(001)-oriented Ir4NiRu4 surface (space group I4/mmm), 7.5-Å-thick slab; BEEF-vdW (remark: doubtful: it includes the strain energy of another functional's geometry); surface energy: 2.9 J/m2
Ca2MgNiSr (space group P4/mmm); r²SCAN; absorption of a small sphere in water (400 to 700 nm): 38 μm²/μm³; absorption of a small sphere in water (700 to 1350 nm): 8.1 μm²/μm³
Fe15Pt (space group Pm-3m), [001] axis strained uniaxially by -0.5%; MACE-MPA-0 (machine-learned potential); energy relative to the unstrained cell: 0.135 meV/atom; uniaxial stress, positive in tension: -0.719 GPa
Sr2Cu2Sn3 (space group Cmcm); r²SCAN; states at the Fermi level per eV per atom of its element (Sr 4d): 0.40; states at the Fermi level per eV per atom of its element (Cu 3d): 0.13; states at the Fermi level per eV per atom of its element (Sn 5s): 0.021; states at the Fermi level per eV per atom of its element (Sn 5p): 0.46
La2ScGe2 (space group P4/mbm), neutral La interstitial, 30-atom cell, from the pure elements; LDA (remark: doubtful: it includes the strain energy of another functional's geometry); defect formation energy: 2.5 eV
(100)-oriented Ba6O8Zr surface (space group Fm-3m), terminated by Ba2ZrO4 over O, from the bulk band edges; HSE06; surface ionization energy: 4.6 eV
ZnC8O4F4·4H2O (space group P-1); r2SCAN and r2SCAN+rVV10; electronic permittivity: 2.63; ionic permittivity: 2.02; refractive index: 1.62; birefringence: 0.278; reflectance below the gap: 0.056; electronic polarisability: 22.5 Å³ per formula unit
Ga2In3MgO8 (space group Imm2); r²SCAN; volume: 12 Å³/atom
(001)-oriented chalcopyrite GaAs0.5P0.5 surface; r²SCAN; surface energy: 1.1 J/m2
Ce2MnN3 (space group Immm); r²SCAN; states at the Fermi level: 0.70 per eV per atom
Pt3Zn2 (space group P4/mmm); r²SCAN; interband ε2 (3 eV): 11; interband ε2 (5 eV): 6.2
CdK2O4Zn2 (space group C2/m); r²SCAN; field gradient Vzz (K): 1.22 ×10²¹ V/m²; field gradient's asymmetry (K): 0.60; quadrupole coupling size (K): 1.78 MHz; highest NQR line (K): 0.944 MHz; field gradient Vzz (Cd): 24.4 ×10²¹ V/m²; field gradient's asymmetry (Cd): 0.18